Simulation summary

- C6H10N3O6PZn [P-1]: r2SCAN+rVV10 electron effective mass me* at 13° to [101] 4.8 m_e, electron effective mass me* at 6° to [11̄0] 9.8 m_e, electron effective mass me* at 31° to [111̄] 27 m_e
- sulvanite copper niobium selenide [P4̄3m, #215]: DFT (r2SCAN) (remark: signs depend on the cell's orientation) ionic Pockels tensor component r41^ion -0.12 pm/V
- Mo3CrB4 [Imm2]: DFT (r2SCAN) (remark: metallic, and in good metals electrons carry most of the heat) B/G ratio 1.37, P-wave velocity VP 8.49 km/s, transverse acoustic velocity 5.16 km/s, vm 5.70 km/s, Debye temperature θD 790 K, minimum phonon thermal conductivity 2.3 W/(m·K)
- Al₄B₁₄Ba₆O₃₃ [P1̄, #2], structure relaxed at the r²SCAN level: G0W0 from HSE06 calculated electronic band gap 8.0 eV
- Cl₅Cs₂FOs [I4mm, #107]: r2SCAN+rVV10 shifted to the HSE06 gap calculated absorption onset energy minus bandgap 1.16 eV, lowest photon energy with direct absorption coefficient α_dir ≥ 10 μm⁻¹ 3.08 eV, α at 589 nm (direct transitions only) 0.031 per μm, limiting efficiency of a 0.5-micrometre-thick solar cell based on the direct absorption spectrum 2.9 %
- Cs₃LaSe₆Y₂ [C2/m, #12]: r2SCAN+rVV10 electron mass 4° off the ab-plane normal 0.59 m_e, conduction-band effective mass normal to that direction 0.49 m_e
- CSc₂Sn₂Y₂ [I4/mmm, #139]: DFT (r2SCAN) elastic constant C11 180 GPa, elastic constant C12 43.2 GPa, elastic constant C13 29.2 GPa, elastic constant C33 163 GPa, elastic constant C44 38.1 GPa, elastic constant C66 77.8 GPa
- FrIrF6 [C2/m]: DFT (r2SCAN) cell volume per atom 20 Å³/atom
- CoSc₂Zn₃ [R3̄m, #166]: r2SCAN + SOC magnetic polarization J (spin only) 0.09 T
- Al₂Ir₃Mg [Cmmm, #65]: DFT (r2SCAN) optical reflectivity R at 450 nm 44 %, optical reflectivity R at 550 nm 45 %, optical reflectivity R at 633 nm 45 %, optical reflectivity R at 650 nm 45 %
- KNiIO6 [P312], at 600 K: DFT (r2SCAN) median speed of heat-carrying phonons along the lowest-κ direction 1.8 km/s, median lifetime of heat-carrying phonons along the direction of lowest thermal conductivity 6.0 ps
- BiCo₃MgO₈ [R3̄m, #166], temperature: 300 K: r2SCAN+U a-axis κph within one 100 nm crystallite 14 W/(m·K), b-axis lattice thermal conductivity of a single 100 nm grain 14 W/(m·K), grain-interior phonon thermal conductivity parallel to c at 100 nm grain size 8.4 W/(m·K)
- Pd4Ag4Au [I4/mmm]: DFT (r2SCAN) optical dielectric constant (real part, 633 nm) -6.7, imaginary part of the relative permittivity at 633 nm 18
- GeNi₂Sr [P6₃/mmc, #194]: DFT (r2SCAN) modulus of the nickel nuclear quadrupole coupling e²Qq/h 14.5 MHz, highest NQR transition frequency for Ni 7.26 MHz, zz component of the Ge electric-field-gradient tensor in its principal axis system 13.3 ×10²¹ V/m², germanium electric field gradient (EFG) asymmetry parameter 0.00, modulus of the germanium nuclear quadrupole coupling e²Qq/h 63.0 MHz, highest NQR transition frequency for Ge 10.5 MHz
- MgPSbSi [I2₁2₁2₁, #24]: hybrid DFT (HSE06) ΔHf -0.3 eV per atom
- Co₂FeNi₂ [R3m, #160], (112̄0) face, d_slab = 4.9 Å: DFT-PBEsol work function 4.5 eV